Computed values

Crystal; Space group; System; Functional; Remark; Average phonon thermal conductivity at 300 K from Boltzmann transport with the PBEsol functional [W m-1 K-1]; PBEsol Boltzmann-transport lattice thermal conductivity κl along the lowest-κ direction at 300 K [W m-1 K-1]; max/min anisotropy ratio of κ_lat at 300 K from Boltzmann transport calculations using the PBEsol functional
monoclinic Ca2NiTeO6; P2_1/c, no. 14; temperature: 300; Boltzmann equation in PBEsol; without scattering by spins; 4.62; 4.41; 1.15